crystal; symmetry; system; method; remark; result
W7Ti; P4/mmm; -; r²SCAN, for the best-conducting or the mean polarisation; above a zero of ε1 at 2.26 eV that is too damped to count; lowest plasmon energy for the most conductive or the average polarisation 15.67 eV
ZnAg2SiSe4; I-4; Li(Zn) center, under the most favorable growth conditions for the defect; r²SCAN with HSE06 band edges; -; "formation energy in the +1 charge state with the Fermi level at the valence band maximum 1.25 eV; formation energy in the 0 charge state with the Fermi level at the valence band maximum 0.78 eV; formation energy in the -1 charge state with the Fermi level at the valence band maximum 0.96 eV"
beta-InSe; P63/mmc; -; r²SCAN+rVV10; -; V/N 29.4 Å3/atom
HgB2F6; C2/c; -; r²SCAN+rVV10; -; "me* along b 0.83 m₀; effective mass mn* for electrons 4° away from the c axis 0.84 m₀; me* (4° from a*) 2.8 m₀"
C22H32Cl2Cu2N6O10; P-1; -; r²SCAN+rVV10; -; V/N 8.7 Å3/atom
Ca4Sb3; Pbam; -; r²SCAN+rVV10; -; "me* (DOS) 1.6 m₀; electron effective density of states (Nc) at 300 K 5.2e+19 per cm³; energy separation to the next conduction band 0.00 eV; effective mass (holes) 1.1 m₀; valence-band density-of-states effective mass 2.6 m₀; effective valence band density of states (300 K) 1e+20 per cm³"
NpSc2PdO8; Cmmm; -; r²SCAN shifted to the HSE06 gap; -; "calculated absorption onset energy minus bandgap 0.53 eV; optical absorption edge at 10 μm⁻¹ (direct transitions only) 3.84 eV; 589 nm absorption coefficient due to k-conserving transitions 0.00 per μm; theoretical maximum power conversion efficiency of a 0.5 μm thick solar cell from direct absorption 8.2 %"
Pd5Ba2Ge4; Cmce; -; r2SCAN; -; "ρ 7.84 g/cm^3; formation energy ΔEcp relative to the most competing phases -6 meV per atom; crystal binding energy relative to isolated atoms 4.35 eV atom⁻¹; total DOS at the Fermi energy 0.37 per eV per atom"
WRhCr2O8; Cmmm; -; r²SCAN+U; -; "bulk/shear modulus ratio 2.14; speed of sound (longitudinal) 7.44 km s⁻¹; transverse sound velocity 3.99 km s⁻¹; average sound velocity 4.46 km s⁻¹; θD 608 K; minimum lattice thermal conductivity κ_min 1.8 W m⁻¹ K⁻¹"
C12H9FOS2; P21; -; r²SCAN+SOC; -; "hole-band spin splitting 0.00 meV; conduction-electron spin splitting 0.00 meV"
CeYO2S; P3m1; -; r2SCAN; -; calculated bandgap 0.47 eV
NiYSb; F-43m; -; r2SCAN; without LO-TO splitting; ω_max(Γ) 198 cm-1